First-principles data

Crystal & Symmetry & Case & Theory & Remark & Result \\
\hline
Cu2RhF6 & Pnnm & at 300 K & DFT (r2SCAN) & - & median speed (heat carriers along the best direction) 1.9 km/s; median lifetime (heat carriers along the best direction) 5.7 ps \\
FrBr$_{2}$ & I4/mmm, No. 139 & - & r2SCAN+rVV10 & without LO-TO splitting & top optical phonon 216 cm⁻¹ \\
UPd₂Si₂ & I4/mmm & (001) plane strained biaxially by +3.6% & DFT (PBEsol) & - & net moment 0.00 μB per atom \\
C$_{11}$H$_{11}$ClN$_{2}$O$_{4}$ & P2$_{1}$, No. 4 & - & r2SCAN+rVV10 shifted to the HSE06 gap & - & refractive index at 589 nm (at 22° from a) 1.66; refractive index at 589 nm (along b) 1.71; refractive index at 589 nm (at 18° from c) 1.87 \\
Er3Sb2Se & Immm & (010) surface & DFT (r2SCAN) & - & work function 3.18 eV \\
NbW$_{6}$Mo$_{5}$ & Immm, No. 71 & (001) facet, 6.7 Å slab & BEEF-vdW & - & density of states within about 0.2 eV of the Fermi level 0.976 states/eV per atom \\
CrTi$_{4}$N$_{5}$ & I4/mmm, No. 139 & - & DFT (r2SCAN) & metallic, and in good metals electrons carry most of the heat & bulk over shear modulus 1.46; longitudinal sound speed 9.95 km/s; transverse sound speed 5.96 km/s; mean sound speed 6.59 km/s; Debye temperature 930 K; minimum lattice thermal conductivity 2.7 W/(m K) \\
CaLaCrVO$_{6}$ & Pc, No. 7 & - & r2SCAN+U and HSE06 & - & static permittivity 27.2 \\
CaYPd$_{2}$In$_{4}$ & Amm2, No. 38 & - & DFT (r2SCAN) & - & field gradient Vzz (Ca) 2.06 ×10²¹ V/m²; field gradient's asymmetry (Ca) 0.85; quadrupole coupling size (Ca) 2.03 MHz; highest NQR line (Ca) 0.402 MHz; field gradient Vzz (Y) 6.64 ×10²¹ V/m²; field gradient's asymmetry (Y) 0.78 \\
KPb$_{2}$(CO$_{3}$)$_{2}$F & P6$_{3}$/mmc, No. 194 & - & r2SCAN+rVV10 & - & exfoliation energy 40.4 meV/Å²; exfoliation energy 81 meV/atom; layer ionisation energy 5.47 eV; layer electron affinity 1.76 eV \\
Cs2PtH6 & Fm-3m & electrons & HSE06 with spin–orbit coupling & - & Seebeck coefficient at 900 K (doping 1e+18 per cm³) -734 μV/K; Seebeck coefficient at 900 K (doping 1e+19 per cm³) -536 μV/K; Seebeck coefficient at 900 K (doping 1e+20 per cm³) -338 μV/K; Seebeck coefficient at 900 K (doping 1e+21 per cm³) -147 μV/K \\
KSbF$_{6}$ & R$\bar{3}$, No. 148 & - & MS-B86bl & - & calculated smallest direct gap 5.418 eV \\
La$_{2}$Ni$_{4}$PdSb$_{3}$ & P$\bar{4}$m2, No. 115 & - & DFT (r2SCAN) & - & electrons per atom (filled shells, La 5d) 2.3; band centre from the Fermi level (filled shells, La 5d) -2.57 eV; electrons per atom (filled shells, La 4f) 0.2; band centre from the Fermi level (filled shells, La 4f) -1.77 eV; electrons per atom (filled shells, Ni 3d) 9.0; band centre from the Fermi level (filled shells, Ni 3d) -1.67 eV \\
YVS$_{4}$ & P$\bar{1}$, No. 2 & under 1 GPa & HSE06+D3 & - & lattice constant a 6.461 Å; lattice constant b 6.608 Å; lattice constant c 6.744 Å; density 3.134 g/cm³; mean distance to the nearest neighbour 2.214 Å; shortest distance from V to its first shell of neighbours 2.080 Å \\
CsRbFe$_{2}$Cl$_{8}$ & C2/m, No. 12 & - & r2SCAN+U+rVV10 & - & calculated band gap 2.77 eV \\
Ti$_{2}$TaAl$_{3}$ & Cmmm, No. 65 & - & DFT (r2SCAN) & - & elastic constant (C11) 193 GPa; elastic constant (C12) 123 GPa; elastic constant (C13) 94.8 GPa; elastic constant (C22) 194 GPa; elastic constant (C23) 96.2 GPa; elastic constant (C33) 208 GPa \\